Ba4GaTaO8 [C2/m] / GGA-PBE / unit cell volume 456.9 Å³ / number of formula units Z 2
Sc8CoPt2 [C2/m] / r²SCAN / unit cell volume 445.9 Å³ / number of atoms in the cell 22 / volume per atom 20.27 Å³